Computed values

Compound, Space group, System, Functional, Maximum local spin moment [μB]
SrTi₂Mn₂O₉, Pmmn, -, PBE+U, 3.110
HfNiSi, -, "(110) film, about 10 Å thick (on the ordered crystal's own axes), with V for the outermost Hf", RPBE, 1.154